{"compound": "BaSrTa2O6", "space_group": "P4/mmm", "method": "LDA", "mean density of states in a window of roughly ±0.2 eV centred on EF [states/eV per atom]": 0.230}